First-principles data

1. orthorhombic VNi8Si2 in Immm, double counting: fixed, bands: pbesol, kelvin: 600: PBEsol+DMFT at 600 K with a fixed double counting, paramagnetic paramagnet's gap by DMFT 0.0 eV, mass enhancement by DMFT 1.31, electronic heat capacity coefficient γ by DMFT, per formula unit 11.5 mJ/(mol K²), paramagnet's largest lasting local moment along one axis by DMFT 0.19 μB, largest instantaneous local moment along one axis by DMFT 1.86 μB